First-principles data

According to r²SCAN, W2CoIr5 (Amm2) has an energy above the hull (EAH) of 18 meV/atom, a cohesive energy Ec of 7.34 eV/atom, a Fermi-level density of states of 0.60 per eV per atom, a γ_bare of 11.36 mJ/(mol K²), a ρ of 20.43 g cm⁻³ and a formation energy with SOC of -0.299 eV/atom.

At the self-consistent phonons (a learned potential corrected by r²SCAN, on DFT's structure as the potential relaxed it when warm) level, Sc2Ni (Fd-3m) (temperature: 300) shows a SCPH vibrational entropy S_vib at 300 K (r2SCAN-corrected potential) of 100.5 J/(mol K) and a σ^A (300 K, SCPH, r2SCAN-corrected MLIP, no zero-point motion) of 0.23.

At the r²SCAN, harmonic, at constant volume level, Dy3NpO8 (I4/mmm) shows a harmonic heat capacity at 298 K by r2SCAN of 238 J/(mol K).

According to r²SCAN, Hf3CrB7 (Cmcm) has an energy above the hull (EAH) of 53 meV/atom, a cohesive energy Ec of 6.89 eV/atom, a Fermi-level density of states of 0.15 per eV per atom, a γ_bare of 4.0 mJ/(mol K²), a ρ of 10.22 g cm⁻³ and a formation energy with SOC of -0.899 eV/atom.

According to r²SCAN+rVV10, harmonic, LiCuIn2Te4 (I-42m) (element: Cu) has an ω_upper/ω_lower of the lowest phonon gap (r2SCAN, 1 if none) of 1.08, a r2SCAN ZPE of 25.6 meV/atom, a phonon entropy at 298 K calculated with r2SCAN of 332.8 J/(mol K), a copper phonon band centre ωav (r2SCAN) of 122 cm⁻¹, a copper mean force constant ⟨F⟩ calculated with r2SCAN of 65 N/m and an RMS displacement of Cu along one axis at 0 K (r2SCAN) of 0.0546 angstrom.

According to PBEsol+DMFT, Sc5CoAg4 (P4/mmm) has an electronic specific-heat coefficient γ of 24.04 mJ/(mol K²).

According to r²SCAN, TiRuAl2 (F-43m) has a lowest Γ-point phonon frequency excluding acoustic modes (imaginary reported as negative) of 193.9 cm⁻¹, an average linear thermal expansion coefficient at 300 K of 8.835 ppm/K, a mean Gruneisen parameter ⟨γ⟩ (300 K) of 1.840, a constant-pressure heat capacity at 300 K of 88.20 J/(mol K) and a 298.15 K entropy of 94.72 J/(mol K).

According to r²SCAN, SrMg2Bi2 (P-3m1) has a 298.15 K entropy of 206.15 J/(mol K).

At the PET-MAD, harmonic, on a structure that the potential relaxed and DFT didn't level, TiMo4Ga2 (Pmm2) shows an upper-to-lower edge frequency ratio of the lowest phonon band gap (machine-learning potential, 1 if no gap) of 1, a vibrational zero-point energy calculated with a machine learning force field of 34.5 meV/atom and a vibrational entropy at 298 K by a learned potential of 207.9 J/(mol K).

At the PBEsol+DMFT level, BaRhIrSn2 (I-4m2) shows an electronic specific-heat coefficient γ of 4.860 mJ/(mol K²).

At the PBEsol+DMFT level, Sc4MoAl3 (I4/mmm) shows an electronic specific-heat coefficient γ of 7.848 mJ/(mol K²).

At the r²SCAN level, MnRuSi (Pnma) shows an energy above the hull (EAH) of 0.0 meV/atom, a cohesive energy Ec of 5.26 eV/atom, a Fermi-level density of states of 0.41 per eV per atom, a γ_bare of 2.91 mJ/(mol K²) and a ρ of 7.27 g cm⁻³.

According to r²SCAN, ZrNi2Zn20 (Fd-3m) has an energy above the hull (EAH) of 0.0 meV/atom, a cohesive energy Ec of 2.13 eV/atom, a Fermi-level density of states of 0.29 per eV per atom, a γ_bare of 15.4 mJ/(mol K²) and a ρ of 7.81 g cm⁻³.

According to r²SCAN, olivine-type LiInGeO4 has a vibrational contribution to the entropy at 50 K of 7.0 J/(mol K), a vibrational contribution to the entropy at 100 K of 31.5 J/(mol K), a vibrational contribution to the entropy at 200 K of 86.1 J/(mol K), a vibrational contribution to the entropy at 298 K of 133.0 J/(mol K), a vibrational contribution to the entropy at 600 K of 236.6 J/(mol K) and a vibrational contribution to the entropy at 1000 K of 321.3 J/(mol K).

According to r²SCAN, Sr2Ag3Zn4In (P-4m2) has an energy above the hull (EAH) of 54 meV/atom, a cohesive energy Ec of 2.29 eV/atom, a Fermi-level density of states of 0.52 per eV per atom, a γ_bare of 12.3 mJ/(mol K²) and a ρ of 6.55 g cm⁻³.

At the r²SCAN level, ScMnZn11 (C2/m) shows an energy above the hull (EAH) of 24 meV/atom, a cohesive energy Ec of 1.96 eV/atom, a Fermi-level density of states of 0.23 per eV per atom, a γ_bare of 7.2 mJ/(mol K²) and a ρ of 7.06 g cm⁻³.

At the r²SCAN level, Ca3Zn2Si3 (Cmcm) shows an energy above the hull (EAH) of 69 meV/atom, a cohesive energy Ec of 3.38 eV/atom, a Fermi-level density of states of 0.32 per eV per atom, a γ_bare of 6.08 mJ/(mol K²) and a ρ of 3.19 g cm⁻³.

At the r²SCAN level, HfVGe (I4/mmm) shows a vibrational contribution to the entropy at 50 K of 6.6 J/(mol K), a vibrational contribution to the entropy at 100 K of 26.7 J/(mol K), a vibrational contribution to the entropy at 200 K of 64.2 J/(mol K), a vibrational contribution to the entropy at 298 K of 90.9 J/(mol K), a vibrational contribution to the entropy at 600 K of 141.0 J/(mol K) and a vibrational contribution to the entropy at 1000 K of 178.8 J/(mol K).

At the PET-OMAD-S (machine-learned potential) level, AlN shows a lowest Γ-point phonon frequency excluding acoustic modes (imaginary reported as negative) of 225.3 cm⁻¹, an average linear thermal expansion coefficient at 300 K of 3.350 ppm/K, an in-plane (⊥ c) coefficient of linear thermal expansion at 300 K of 4.190 ppm/K, a c-axis coefficient of thermal expansion (CTE) at 300 K of 1.669 ppm/K, a mean Gruneisen parameter ⟨γ⟩ (300 K) of 0.795 and a constant-pressure heat capacity at 300 K of 30.82 J/(mol K). Measurements on it find a linear thermal expansion coefficient of 4.4 10⁻⁶/K (wurtzite, ceramic, 298 to 673 K), a linear thermal expansion coefficient of 5.3 10⁻⁶/K (hexagonal, in the basal plane), a linear thermal expansion coefficient of 4.2 10⁻⁶/K (hexagonal, along c) and a heat capacity of 30.8 J/(mol K) (ceramic).

At the PBEsol+DMFT level, BaCoCuP2 (I-4m2) shows an electronic specific-heat coefficient γ of 11.285 mJ/(mol K²).

According to PBEsol+DMFT, Nb8Ag (I4/mmm) ((001) biaxial strain, ε = -1%) has an electronic specific-heat coefficient γ of 23.103 mJ/(mol K²).

According to r²SCAN, ordered Hf0.25Ti0.75Ga (Pmma) has an energy above the hull (EAH) of 88 meV/atom, a cohesive energy Ec of 4.43 eV/atom, a Fermi-level density of states of 0.57 per eV per atom, a γ_bare of 2.70 mJ/(mol K²), a ρ of 7.68 g cm⁻³ and a formation energy with SOC of -0.458 eV/atom.

According to r²SCAN, RhIn6 (P4/mmm) has an energy above the hull (EAH) of 82 meV/atom, a cohesive energy Ec of 2.98 eV/atom, a Fermi-level density of states of 0.43 per eV per atom, a γ_bare of 7.00 mJ/(mol K²) and a ρ of 7.84 g cm⁻³.

At the r²SCAN level, Pt5Cu4Ga (P4/mmm) shows an energy above the hull (EAH) of 50 meV/atom, a cohesive energy Ec of 4.96 eV/atom, a Fermi-level density of states of 0.47 per eV per atom, a γ_bare of 11.1 mJ/(mol K²), a ρ of 15.79 g cm⁻³ and a formation energy with SOC of -0.255 eV/atom.

According to r²SCAN+U+rVV10, NH4V(NH3)O(PO4) (P21) has a vibrational contribution to the entropy at 50 K of 13 J/(mol K), a vibrational contribution to the entropy at 100 K of 45 J/(mol K), a vibrational contribution to the entropy at 200 K of 120 J/(mol K), a vibrational contribution to the entropy at 298 K of 187 J/(mol K), a vibrational contribution to the entropy at 600 K of 349 J/(mol K) and a vibrational contribution to the entropy at 1000 K of 498 J/(mol K).

According to r²SCAN+rVV10, a-La0.6Ga0.4Ox (remark: a learned potential made the glass) has a vibrational entropy at 300 K of 2.91 k_B per atom and a zero point energy EZP of 56.6 meV/atom.

According to r²SCAN, Mn2Ni (Pnma) has an energy above the hull (EAH) of 41 meV/atom, a cohesive energy Ec of 3.86 eV/atom, a Fermi-level density of states of 0.38 per eV per atom, a γ_bare of 2.67 mJ/(mol K²) and a ρ of 7.21 g cm⁻³.

At the r²SCAN level, Sc2MgAg (P4mm) shows an energy above the hull (EAH) of 23 meV/atom, a cohesive energy Ec of 3.29 eV/atom, a Fermi-level density of states of 0.31 per eV per atom, a γ_bare of 2.92 mJ/(mol K²) and a ρ of 4.30 g cm⁻³.

According to r²SCAN, Cs2PtF6 (P-3m1) has a Cv (T = 50 K) of 75.6 J/(mol K), a Cv (T = 100 K) of 123.3 J/(mol K), a Cv (T = 200 K) of 171.0 J/(mol K), a Cv (T = 298 K) of 193.5 J/(mol K), a Cv (T = 600 K) of 215.1 J/(mol K) and a Cv (T = 1000 K) of 221.4 J/(mol K).

At the r²SCAN+rVV10 level, a-Si-N (42 at.% N, balance Si, mass density 2.717 g cm⁻³) (remark: a learned potential made the glass) shows a vibrational entropy at 300 K of 1.54 k_B per atom and a zero point energy EZP of 94.3 meV/atom.

According to PBEsol+DMFT, Pt4CoNi (P4/nmm) (strained +3% in shear between [110] and [001]) has an electronic specific-heat coefficient γ of 69.78 mJ/(mol K²).

According to PBEsol+DMFT, TiCoIrAl (P4222) (on the lattice of TiCoNiAl) has an electronic specific-heat coefficient γ of 14.092 mJ/(mol K²).